Simulation summary

Q: What does PBEsol give for CaPbS2 (No. 123) (remark: doubtful)?
A: The formation energy referenced to the Fm-3m phases of CaS and PbS is 13.89 meV atom⁻¹.